DFT-r2SCAN predicts that BaPdPtIn5 (Imm2, #44) has a principal EFG component Vzz at the Ba site of 9.41 ×10²¹ V/m², a (Vxx − Vyy)/Vzz at the Ba site of 0.22, a size of the Ba NMR quadrupolar coupling CQ of 53.7 MHz, a highest Ba NQR frequency of 27.1 MHz, a principal EFG component Vzz at the Pd site of 1.07 ×10²¹ V/m² and a (Vxx − Vyy)/Vzz at the Pd site of 0.39. DFT-r2SCAN predicts that BaLaCu2As2 (P-3m1, #164) has an Im ε_inter at ħω = 3 eV of 9.1 and an Im ε_inter at ħω = 5 eV of 8.2. DFT-r2SCAN gives SmRhBi (Pnma) a Bi 6p orbital occupancy per atom of 3.4 and a normalized first moment of the occupied Bi 6p projected density of states about EF of -3.28 eV. DFT-HSE06 predicts that K4Hf5O12 (P-3m1, #164) has a calculated band gap Eg of 4.73 eV. r2SCAN+rVV10 predicts that Tl3Sr2US6 (C2/m, #12) has a largest spin magnetic moment in an atom-centered sphere of 1.22 μ_B. DFT-r2SCAN gives MgCrIr4Ga2 (P4/mmm, #123) a Ga 4p orbital occupancy per atom of 2.5 and a normalized first moment of the occupied Ga 4p projected density of states about EF of -4.87 eV. DFT-r2SCAN gives BaNiCuSi (P63mc, #186) a size of the Ni NMR quadrupolar coupling CQ of 16.8 MHz, a highest Ni NQR frequency of 8.41 MHz, a principal EFG component Vzz at the Cu site of 7.71 ×10²¹ V/m², a (Vxx − Vyy)/Vzz at the Cu site of 0.00, a size of the Cu NMR quadrupolar coupling CQ of 41.0 MHz and a highest Cu NQR frequency of 20.5 MHz. mBEEF gives Ni3Au4 (I4/mmm, #139) (spins ferromagnetic) a net magnetic moment μ of 0.29 μB per atom. r2SCAN+rVV10 gives Na2ZrBr6 (P-31m, #162) a hole eff. mass (ab plane) of 4.2 m_0 and an effective hole mass along the crystallographic c axis of 0.51 m_0. r2SCAN+rVV10 predicts that TeSe2(100) surface (C2, #5) has a valence band maximum below the vacuum level of 5.29 eV. DFT-r2SCAN gives SrRuF6 (R-3m, #166) a band gap pressure coefficient of -4.5 meV/GPa, a calculated dE_g/d ln V of 0.30 eV, a calculated volume deformation potential of the minimum direct band gap of 0.29 eV, a log-log slope of magnetic moment versus volume of 0.04 and a bulk modulus of 66.4 GPa. PBE0-1/3 gives Ca2Sc3InO8 (Cm, #8) a calculated band gap Eg of 6.40 eV. r2SCAN+rVV10 predicts that Ba2PdAuSb2 (P-6m2, #187) has an average net Bader charge per Ba atom of 1.34 e, an average net Bader charge per Pd atom of -0.72 e, an average net Bader charge per Au atom of -0.82 e and an average net Bader charge per Sb atom of -0.57 e. r2SCAN+rVV10 gives BaSrMgS3 (Pnma) a volume per atom of 25.9 Å³/atom. r2SCAN+rVV10 predicts that VHBrCl6 (P1) has an effective hole mass along the crystallographic c axis of 1.1 m_0 and a hole band mass in a direction inclined at 15° to [100] of 35 m_0. r2SCAN+rVV10 gives Hf2TaS3Se3 (R3) a density of electronic states g(E) within roughly 0.2 eV on either side of the Fermi level of 0.397 states/eV per atom. DFT-r2SCAN gives CePd2GeSi (I4mm, #107) a size of the Ge NMR quadrupolar coupling CQ of 18.7 MHz, a highest Ge NQR frequency of 3.11 MHz, a principal EFG component Vzz at the Si site of 1.99 ×10²¹ V/m² and a (Vxx − Vyy)/Vzz at the Si site of 0.00. DFT-r2SCAN predicts that Ti4SnC2 (R-3m) has a net magnetic moment μ of 0.04 μB per atom. r2SCAN+rVV10 with HSE06 band edges predicts that interstitial O in tetragonal BiOCl (in the growth that favours it most) has a formation energy E_f of the defect with charge +2 for a Fermi level at the top of the valence band of 1.68 eV, a formation energy E_f of the defect with charge +1 for a Fermi level at the top of the valence band of 1.70 eV, a formation energy E_f of the defect with charge 0 for a Fermi level at the top of the valence band of 2.39 eV, a formation energy E_f of the defect with charge -1 for a Fermi level at the top of the valence band of 5.25 eV and a formation energy E_f of the defect with charge -2 for a Fermi level at the top of the valence band of 7.60 eV. r2SCAN+U gives Cu3GeF8 (C222, #21) an average net Bader charge per Cu atom of 1.04 e, an average net Bader charge per Ge atom of 2.78 e and an average net Bader charge per F atom of -0.74 e. DFT-r2SCAN gives Sc4MgC2Sb (P-6m2, #187) a 450 nm reflectance of 43 %, a 550 nm reflectance of 47 %, a 633 nm reflectance of 50 % and a 650 nm reflectance of 51 %. DFT-r2SCAN gives ilmenite CoTiO3 a calculated band gap Eg of 1.34 eV. Experiment gives it a band gap of 2.25 eV. r2SCAN and r2SCAN+rVV10 gives SrTeSe2 (Pmn21) (remark: signs depend on the cell's orientation) a bare electronic contribution to r33 of -6.60 pm/V, a bare electronic contribution to r13 of -3.44 pm/V, a bare electronic contribution to r51 of -4.37 pm/V, a bare electronic contribution to r23 of 0.02 pm/V and a bare electronic contribution to r42 of 0.01 pm/V. PET-MAD-S 1.6 (machine-learned potential) gives MoTa4NbC6 (P3m1, #156) a lowest zone-centre optic mode frequency (negative when imaginary) of 65.37 cm^-1. DFT-r2SCAN gives PdPt2AgB (P4/mmm) a B0 of 187 GPa. DFT-r2SCAN gives AuGeS (Pca21) a principal EFG component Vzz at the Ge site of 1.88 ×10²¹ V/m², a (Vxx − Vyy)/Vzz at the Ge site of 0.61, a size of the Ge NMR quadrupolar coupling CQ of 8.92 MHz, a highest Ge NQR frequency of 1.44 MHz, a principal EFG component Vzz at the S site of -4.94 ×10²¹ V/m² and a (Vxx − Vyy)/Vzz at the S site of 0.41. r2SCAN + SOC gives cubic CeO2 a hole-band spin splitting of 0.00 meV, a coefficient α of the SOC-induced valence-band spin splitting of 0.00 eV Å, an energy separation of the spin-split conduction bands of 0.00 meV and a conduction-band spin-splitting coefficient α of 0.00 eV Å. DFT-r2SCAN gives In4GaSn5 (Cmmm, #65) an Im ε_inter at ħω = 3 eV of 6.9 and an Im ε_inter at ħω = 5 eV of 1.3. DFT-r2SCAN gives AuSbO4 (Cc, #9) (at 600 K) a phonon thermal conductivity along the a axis of 3.5 W/m-K, a lattice thermal conductivity along [010] of 3.0 W/m-K and a κph ∥ c of 5.7 W/m-K. r2SCAN+rVV10 predicts that C22H27Cl2NPb (C2) has a calculated minimum direct band gap with spin-orbit coupling of 4.38 eV. r2SCAN+rVV10 gives RbAgHfSeS2 (P21/m, #11) a m*_DOS (electrons) of 1.0 m_0, an effective density of states for electrons at T = 300 K of 2.6e+19 cm⁻³, a spacing of the two lowest CBs of 0.30 eV, a hole effective mass mp* of 0.96 m_0, a valence-band density-of-states effective mass of 1.6 m_0 and an effective DOS Nv (T = 300 K) of 5.2e+19 cm⁻³. r2SCAN + SOC predicts that Sr2CdAs2 (Cmc21, #36) (remark: The undoped crystal's own electrons and holes change the coefficient by 10 μV/K or more up to 10¹⁸ per cm³ at 900 K, and the second set's often at heavier doping and lower temperature too. Those values hang on the gap, and on giving electrons and holes the same relaxation time. r2SCAN usually makes a gap too narrow. HSE06 gives these bands a gap of 1.19 eV) has a S (undoped, τ ∝ 1/DOS, 600 K) of -807 uV/K and a S (undoped, τ ∝ 1/DOS, 900 K) of -547 uV/K.